First-principles data

Q: What does r2SCAN give for Li₂GaAlSe₄ [I4̄2m, #121]?
A: The unit cell volume is 367.2 Å³, the number of atoms in the cell is 16 and the volume per atom is 22.95 Å³.

Task: estimate the r2SCAN result for MgHfSb [I4/mmm, #139].
Answer: unit cell volume (12 atoms) 275.6 Å³ and volume per atom 22.97 Å³

Task: estimate the vdW-DF-cx result for zinc-blende SrO [F-43m].
Answer: unit cell volume (Z = 4) 171.5 Å³

Task: estimate the PBEsol result for BeZn₂HgTe₄ [P4̄2m, #111].
Answer: unit cell volume 222.6 Å³ and number of atoms in the cell 8